Simulation summary

* Tl3Ho2PuS6 (C2/m, monoclinic): r2SCAN+rVV10 hole effective mass along the b axis 30 m₀, m*h,a 47 m₀